Computed values

Calculations on LiMnTiO4 in C2/c with r2SCAN+U yield a cell volume V (Z = 4) of 296.5 Å³. Calculations on HfZr3Se8 in P-3m1 with MACE-MPA-0+D3(BJ) (machine-learned potential) yield a cell volume V of 292.8 Å³ and a number of atoms in the cell of 12. Calculations on Ag3Au5 in Cmmm with r²SCAN yield a cell volume V of 278.2 Å³ and a number of atoms in the cell of 16. With MACE-MPA-0 (machine-learned potential), we obtain for Ge in P43212 a cell volume V of 263.5 Å³, a number of atoms in the cell of 12 and a volume per atom of 21.96 Å³. With PBE, we obtain for SiC3 in P-4m2 a cell volume V of 32.30 Å³, a number of formula units Z of 1 and a volume per atom of 8.076 Å³. Calculations on IrBiAs in P21/c with r²SCAN yield a cell volume V of 254.3 Å³, a number of formula units Z of 4 and a volume per atom of 21.19 Å³. With r²SCAN, we obtain for Bi2O3 in R32 a cell volume V (hexagonal axes) of 282.0 Å³, a number of formula units Z of 3 and a volume per atom of 18.80 Å³. With r²SCAN, we obtain for BaPt5In2 in Pna21 a cell volume V (32 atoms) of 657.0 Å³ and a volume per atom of 20.53 Å³.